Simulation summary

Task: estimate the r²SCAN result for orthorhombic LaNi2Ga5 (Immm, orthorhombic).
Answer: unit cell volume 268.9 Å³ and number of formula units Z 2

Q: What does BEEF-vdW give for monoclinic SnIrSSe3 (Pm, monoclinic)?
A: The unit-cell volume (6 atoms) is 138.4 Å³.

Q: What does r²SCAN give for cubic Ti3Cu (Pm-3m, cubic)?
A: The volume of the conventional unit cell (Z = 1) is 62.24 Å³.

Task: estimate the r²SCAN+rVV10 result for As2Se3 (P-1).
Answer: conventional cell volume (Z = 4) 554.8 Å³ and volume per atom 27.74 Å³

Task: estimate the PET-OMAD-S (machine-learned potential) result for hexagonal HfVN2 (P-6m2, hexagonal).
Answer: cell volume V (4 atoms) 39.35 Å³

Task: estimate the GGA-PBEsol result for orthorhombic BaCu4P2 (Cmmm, orthorhombic).
Answer: volume of the unit cell (14 atoms) 233.2 Å³

Q: What does r²SCAN give for monoclinic ScSi3N5 (P21/m, monoclinic)?
A: The unit-cell volume is 775.4 Å³ and the number of formula units Z is 8.

Task: estimate the GGA-PBEsol result for orthorhombic Mg2Cd3Se4Te (Imm2, orthorhombic).
Answer: unit cell volume 572.5 Å³ and number of formula units Z 2

Task: estimate the GGA-PBE result for rhombohedral MgZnO2 (R-3m, rhombohedral).
Answer: conventional cell volume (hexagonal axes) 118.4 Å³ and number of formula units Z 3

Q: What does PET-OMat-S (machine-learned potential) give for rhombohedral AlCoF6 (R-3, rhombohedral)?
A: The volume of the unit cell (hexagonal axes, 24 atoms) is 286.5 Å³.

Task: estimate the r²SCAN+U result for monoclinic FeScTaO5 (P21, monoclinic).
Answer: conventional cell volume 412.5 Å³, number of atoms in the cell 32 and volume per atom 12.89 Å³

Task: estimate the r²SCAN result for tetragonal IrNiCu3Al5 (P4mm, tetragonal).
Answer: volume of the conventional unit cell 127.8 Å³ and number of formula units Z 1

Q: What does r²SCAN give for tetragonal VAl (P4/mmm, tetragonal)?
A: The volume of the conventional unit cell is 29.52 Å³ and the number of formula units Z is 1.

Q: What does GGA-PBE give for Li2AgAlN2 (Pmn21)?
A: The cell volume (Z = 2) is 128.9 Å³ and the volume per atom is 10.74 Å³.

Q: What does r²SCAN give for hexagonal Ce7Pt3 (P63mc, hexagonal)?
A: The unit cell volume is 569.8 Å³ and the number of atoms in the cell is 20.

Task: estimate the r²SCAN+D3(BJ) result for trigonal TiMo3S4Se4 (P3m1, trigonal).
Answer: unit cell volume 233.7 Å³ and number of atoms in the cell 12

Task: estimate the HSE result for orthorhombic ZrCoSi (Pnma, orthorhombic).
Answer: unit cell volume (Z = 4) 173.8 Å³

Task: estimate the r²SCAN result for CoCuAl3 (P3m1).
Answer: cell volume V 69.30 Å³ and number of atoms in the cell 5

Q: What does GGA-PBEsol give for cubic PtMg2 (Fm-3m, cubic)?
A: The unit cell volume is 240.2 Å³ and the number of formula units Z is 4.

Task: estimate the r²SCAN result for Ti2TaCo3 (Imma).
Answer: unit-cell volume (Z = 4) 329.3 Å³

Q: What does r²SCAN give for Nb36RhSi23 (Pmm2)?
A: The cell volume is 955.2 Å³ and the number of atoms in the cell is 60.

Q: What does r²SCAN give for rhombohedral CaAl2As2 (R-3m, rhombohedral)?
A: The cell volume (hexagonal axes) is 349.1 Å³, the number of formula units Z is 3 and the volume per atom is 23.27 Å³.

Q: What does r²SCAN+rVV10 give for La4BiO4I (P4/mmm)?
A: The unit-cell volume is 230.0 Å³ and the number of formula units Z is 1.

Task: estimate the EAM (force field) result for rhombohedral PtAgCu2 (R3m, rhombohedral).
Answer: volume of the conventional unit cell (hexagonal axes) 166.2 Å³ and number of atoms in the cell 12